formula	space group	method	energy of formation [eV per atom]	expt.
ZrCuBi	P6₃/mmc	r2SCAN+rVV10	-0.07	-
Sb₂O₃	Cmc2₁	DFT (PBE)	-1.28	Sb2O3 (cubic, Fd-3m): formation enthalpy = -708.8 kJ/mol (298 K)
RbBaF3	Pnma	r2SCAN meta-GGA	-3.58	-
BeS	P6₃mc	r2SCAN+rVV10	-1.23	BeS (zincblende, F-43m): formation enthalpy = -56 kcal/mol (298.15 K, solution calorimetry)